Calculated properties

YMn6Sn4Ge2 (P6/mmm, hexagonal)
functional: r2SCAN meta-GGA
logarithmic volume derivative of the magnetic moment: 1.07
bulk modulus: 63.8 GPa

Mn3Rh3Pt2 (Cmmm)
functional: r2SCAN meta-GGA
logarithmic volume derivative of the magnetic moment: 0.62
bulk modulus: 193 GPa

MnPd10 (C2/m, monoclinic)
functional: r2SCAN meta-GGA
logarithmic volume derivative of the magnetic moment: 0.41
bulk modulus: 176 GPa